{"formula": "Ag4MgSn2Sr", "sg": "R-3m", "xc": "r2SCAN", "n(Ag 4d) per atom summed over filled states": 9.9, "occupied Ag 4d band center relative to the Fermi level [eV]": -5.38, "n(Sn 5s) per atom summed over filled states": 1.7, "occupied Sn 5s band center relative to the Fermi level [eV]": -7.58, "n(Sn 5p) per atom summed over filled states": 3.6, "occupied Sn 5p band center relative to the Fermi level [eV]": -2.70}
{"formula": "Mg2O7PV", "sg": "Cm", "case": "Vac_O^{×}, Wyckoff position 2a at (0.52, 0, 0.53), O-rich limit", "xc": "r2SCAN", "formation energy E_f [eV]": 4.2}
{"formula": "auric oxide (Au2O3)", "sg": "Fdd2", "case": "Li_i, host decomposition products as atomic reservoirs", "xc": "r2SCAN with HSE06 band edges", "remark": "further charges may be stable", "E_form (E_F at midgap) [eV]": 1.20}
{"formula": "Ba6PtSr2", "sg": "Fm-3m", "xc": "r2SCAN", "average Bader volume of Ba [Å^3]": 50.6, "average Bader volume of Sr [Å^3]": 86.1, "average Bader volume of Pt [Å^3]": 46.5}
{"formula": "Ca5MnP4", "sg": "Cm", "xc": "r2SCAN", "mean Bader charge on calcium atoms [e]": 1.41, "mean Bader charge on manganese atoms [e]": 0.80, "mean Bader charge on phosphorus atoms [e]": -1.96}
{"formula": "Na2NbO4Tl", "sg": "I-42m", "case": "-3% equibiaxial strain in (001), other strain components zero", "xc": "HSE06", "theoretical energy gap [eV]": 4.4}
{"formula": "LuBiC3N6", "sg": "R3", "case": "+2% biaxial strain in the (0001) plane, other dimensions held", "xc": "PBEsol", "CBM effective mass [mₑ]": 1.12}
{"formula": "Mg2Rh3Zn", "sg": "Cmmm", "case": "(001) surface, ending in Mg2Zn over 3 Rh", "xc": "r2SCAN", "workfunction [eV]": 3.1}